compound, space group, method, remark, result
Ba3Sr3As4P2, P-62m, r2SCAN, signs depend on the cell's orientation, SHG coefficient d11 -12.8 pm/V
Bi6ZnO8(SO4)2, C2, r2SCAN, signs depend on the cell's orientation, SHG coefficient d23 -1.17 pm/V; SHG coefficient d22 -0.99 pm/V; SHG coefficient d16 0.86 pm/V; SHG coefficient d14 0.28 pm/V
CaTaO2N, Pmc21, r2SCAN, signs depend on the cell's orientation, SHG coefficient d33 -26.2 pm/V; SHG coefficient d32 -4.02 pm/V; SHG coefficient d31 -3.56 pm/V
SrZnO2, P3_121, r2SCAN, signs depend on the cell's orientation, SHG coefficient d11 3.09 pm/V